Simulation summary

junction between Ge and Si0.59375Ge0.34375Sn0.0625 grown on Ge(001) / HSE06 with spin–orbit coupling / electron barrier from the first layer into the second -0.342 eV / hole barrier from the first layer into the second 0.340 eV / theoretical first layer's gap 0.716 eV / theoretical second layer's gap 0.714 eV
ordered Sr0.5Ca0.5Al (Amm2, orthorhombic) / r2SCAN / quadrupole coupling size (Ca) 0.073 MHz / highest NQR line (Ca) 0.015 MHz
Ir4YMg (F-43m, cubic), neutral Ir-on-Mg antisite defect, 24-atom cell, from the pure elements / SevenNet-0 (machine-learned potential) / formation energy 2.1 eV
Pb2Cs4Cl4IBr3 (Amm2, orthorhombic) / LAK (remark: doubtful: it includes the strain energy of another functional's geometry) / energy of mixing from Cs2PbCl2Br2 and Cs2PbCl2I2 in the I4/mmm structure 2.425 meV/atom
Ni2MgSc (P4/mmm, tetragonal) / r2SCAN / field gradient's asymmetry (Ni) 0.00 / quadrupole coupling size (Ni) 3.06 MHz / highest NQR line (Ni) 1.53 MHz
VPd4Au (Pmmm) / r2SCAN / elastic constant (C11) 272 GPa / elastic constant (C12) 145 GPa / elastic constant (C13) 108 GPa / elastic constant (C22) 238 GPa / elastic constant (C23) 158 GPa / elastic constant (C33) 273 GPa
RhV3Ta2 (P63/mmc, hexagonal) / r2SCAN / states at Fermi level with spin-orbit coupling 0.87 per eV per atom / cohesive energy with spin-orbit coupling 6.01 eV/atom
Be2K2Si3O9 (P21/c, monoclinic) / r2SCAN / nearest neighbours (Be–O) 1.58 Å / nearest neighbours (Si–O) 1.59 Å / nearest neighbours (K–O) 2.70 Å
Pu2CeO6 (P-3m1, trigonal) / r2SCAN / electron mass (in the ab plane) 4.4 m_e / electron mass (along c) 14 m_e
KPb6TcS24 (Pm) / r2SCAN+rVV10 (remark: the magnetic order is undecided) / largest atomic moment 1.71 μB / magnetisation 0.06 T / lead of parallel spins over the best other order -4 meV per magnetic atom
LaMnO3 (lanthanum manganite) (C2/c, monoclinic) / r2SCAN+U / electrons per atom (filled shells, La 5d) 1.1 / band centre from the Fermi level (filled shells, La 5d) -4.63 eV / electrons per atom (filled shells, La 4f) 0.2 / band centre from the Fermi level (filled shells, La 4f) -3.75 eV / electrons per atom (filled shells, Mn 3d) 4.9 / band centre from the Fermi level (filled shells, Mn 3d) -4.50 eV
Ti3VZn2 (P4/mmm) / r2SCAN / log moment slope with log volume 2.40 / hydrostatic bulk modulus 119 GPa